Simulation summary

At the DFT-r2SCAN level, trigonal CoZnEu2O2Se2 (P3m1, No. 156) shows a magnetic moment of 11.00 μB/formula unit.

According to r2SCAN+rVV10, orthorhombic Pd2Ni2Pt4Li (Imm2, No. 44) (remark: another spin order may be lower) has a magnetic moment of 3.06 μB/formula unit.

At the PBE+U level, tetragonal Sn2CoSr2O7 (P-421m, No. 113) shows a magnetic moment of 0.00 μB/formula unit.

At the DFT-PBEsol level, HfZn2Al (P4/mmm) shows a magnetic moment of 0.00 μB/formula unit.

At the rev-vdW-DF2 level, monoclinic Ni5Co3 (P2/m, No. 10) shows a magnetic moment of 7.94 μB/formula unit.

At the DFT-r2SCAN level, cubic Co2FeZr (Fm-3m, No. 225) shows a magnetic moment of 5.79 μB/formula unit.

According to DFT-r2SCAN, monoclinic InAg3F6 (P21/c, No. 14) has a magnetic moment of 0.00 μB/formula unit.

At the DFT-r2SCAN level, gadolinium aluminate perovskite (Pnma, No. 62) shows a magnetic moment of 0.00 μB/formula unit.

According to DFT-r2SCAN, monoclinic CuNiRh6 (C2/m, No. 12) has a magnetic moment of 2.14 μB/formula unit.

According to DFT-r2SCAN, tetragonal Sn2GeSi (I-42d, No. 122) has a magnetic moment of 0.00 μB/formula unit.

At the DFT-r2SCAN level, hexagonal Ta2TmB6 (P6/mmm, No. 191) (remark: 4f moments left out) shows a magnetic moment of 0.00 μB/formula unit.

According to DFT-r2SCAN, monoclinic Nb4ScC4 (C2/m, No. 12) has a magnetic moment of 0.00 μB/formula unit.

At the DFT-PBE level, orthorhombic NiSc3B4 (Immm, No. 71) shows a magnetic moment of 0.00 μB/formula unit.

According to MS-PBEl, tetragonal Ru3MnTa2 (P4/mmm, No. 123) (remark: other calculations of this phase find no net moment) has a magnetic moment of 4.49 μB/formula unit.

At the DFT-r2SCAN level, orthorhombic FeHfSi3 (Immm, No. 71) (remark: the magnetic order is undecided) shows a magnetic moment of 0.06 μB/formula unit.

According to DFT-r2SCAN, monoclinic GeSe2S (P21/c, No. 14) has a magnetic moment of 0.00 μB/formula unit.

At the DFT-r2SCAN level, L12 Co3Ti (Pm-3m, No. 221) (remark: doubtful) shows a magnetic moment of 2.80 μB/formula unit.

According to DFT-r2SCAN, Gd2UO6 (P-3m1) has a magnetic moment of 0.00 μB/formula unit.

According to DFT-r2SCAN, orthorhombic Pb3TlRb2F9 (Amm2, No. 38) has a magnetic moment of 0.00 μB/formula unit.

At the r2SCAN+D4 level, TiMo5 (C2/m) shows a magnetic moment of 0.00 μB/formula unit.

At the DFT-r2SCAN level, Rh2GaAl (Fm-3m) shows a magnetic moment of 0.00 μB/formula unit.

At the DFT-r2SCAN level, monoclinic Pt2Mn3Se8 (C2/m, No. 12) shows a magnetic moment of 12.96 μB/formula unit.

At the r2SCAN+rVV10 level, NdScSe3 (Pnma) (remark: 4f moments left out) shows a magnetic moment of 0.00 μB/formula unit.

According to r2SCAN+U+rVV10, monoclinic SrNi2(PO4)2·2H2O (C2/m, No. 12) has a magnetic moment of 0.00 μB/formula unit.

According to DFT (LDA), monoclinic tricobalt tetraselenide has a magnetic moment of 0.00 μB/formula unit.

According to DFT-PBEsol, thiospinel iron chromium sulfide has a magnetic moment of 2.00 μB/formula unit.

At the DFT-r2SCAN level, BaMnO2 (I-42d) shows a magnetic moment of 0.00 μB/formula unit.

At the DFT-r2SCAN level, MgCu2 (Fd-3m) shows a magnetic moment of 0.00 μB/formula unit.

At the DFT-r2SCAN level, PtAsS (P-6m2) shows a magnetic moment of 0.00 μB/formula unit.

At the r2SCAN+rVV10 level, monoclinic Cs2SiTe3 (C2/m, No. 12) shows a magnetic moment of 0.00 μB/formula unit.

According to DFT-r2SCAN, hexagonal Ga2ZnMgSc2 (P-6m2, No. 187) has a magnetic moment of 0.00 μB/formula unit.

At the r2SCAN+rVV10 level, tetragonal ThLa2Te3 (I4/mmm, No. 139) shows a magnetic moment of 0.00 μB/formula unit.